Simulation summary

K2PaNpN4 (P2/m) was studied in r2SCAN, where its mean Bader effective charge QB of K equals 0.77 e, its mean Bader effective charge QB of Pa equals 2.49 e, its mean Bader effective charge QB of Np equals 2.22 e and its mean Bader effective charge QB of N equals -1.57 e.